Simulation summary

Compound & Space group & Theory & Result \\
\hline
tetragonal Mg1 Te2 Zn1 & P4̄m2 & r2SCAN+rVV10 & rate of change of the band gap with pressure 78.3 meV/GPa; calculated band-gap deformation potential dE_g/d ln V -3.49 eV; calculated hydrostatic deformation potential of the lowest direct gap (dE/d ln V) -3.49 eV; bulk modulus (K) 44.6 GPa \\
V2Se9 & C2/c & r2SCAN+rVV10 & rate of change of the band gap with pressure -125 meV/GPa; calculated band-gap deformation potential dE_g/d ln V 2.20 eV; calculated hydrostatic deformation potential of the lowest direct gap (dE/d ln V) 2.00 eV; d ln M/d ln V 0.70; bulk modulus (K) 17.6 GPa \\